{"formula": "Fe1 Nb1 Zr1", "sg": "Pmmn", "case": "superlattice period 2 + 2", "xc": "PBEsol+DMFT", "Sommerfeld coefficient γ [mJ/(mol K²)]": 12.462}
{"formula": "VReSe3Te", "sg": "Pm", "xc": "PBEsol+DMFT", "Sommerfeld coefficient γ [mJ/(mol K²)]": 4.902}